DFT results

With r2SCAN with spin–orbit coupling, we obtain for electrons in La2Zn6Ge3 (space group P-62m) (remark: The undoped crystal's own electrons and holes change the coefficient by 10 μV/K or more up to 10²¹ per cm³ at 300 K, up to 10²¹ at 600 K and up to 10²¹ at 900 K, and the second set's often at heavier doping and lower temperature too. Those values hang on the overlap, and on giving electrons and holes the same relaxation time. r2SCAN can close a real gap. HSE06 gives these bands no gap) a highest power factor over relaxation time (300 K) of 7.0 ×10¹⁰ W/(m K² s), a highest power factor over relaxation time (600 K) of 15 ×10¹⁰ W/(m K² s) and a highest power factor over relaxation time (900 K) of 19 ×10¹⁰ W/(m K² s).
Calculations on La2PdPtGe4 (space group C2/m) (2/2 SL) with MACE-MPA-0 (machine-learned potential) yield a formation energy of -0.9 eV/atom.
Calculations on Ag2CdSiTe3S (space group Cm) with HSE06 with spin–orbit coupling yield a undoped Seebeck coefficient (best conducting, 600 K) of -195 μV/K, a undoped Seebeck coefficient (best conducting, 900 K) of -114 μV/K, a undoped Seebeck coefficient (second, 600 K) of -762 μV/K, a undoped Seebeck coefficient (second, 900 K) of -545 μV/K, a undoped Seebeck coefficient (third, 600 K) of -744 μV/K and a undoped Seebeck coefficient (third, 900 K) of -526 μV/K.
With r2SCAN+rVV10, we obtain for the (0 1 0) face of montroydite (HgO) (space group Pnma) (terminated by HgO over HgO) a surface energy of 0.4 J/m2.
With hybrid DFT (HSE06), we obtain for scheelite-type SrMoO4 (space group I4_1/a) a theoretical band gap of 5.2 eV.
With r2SCAN+rVV10, we obtain for La4B2CI5 (space group C2/m) a band centre from the Fermi level (filled shells, I 5p) of -4.39 eV.
Calculations on massicot (PbO) with DFT (LDA) (remark: doubtful) yield a hole mass (harmonic mean over directions) of 5.715 m_e.
Calculations on La2MgSiO6 (space group R-3) with DD-r2SCANH with spin-orbit coupling yield an excess of the least direct gap over the band gap by DD-r2SCANH of 0.16 eV.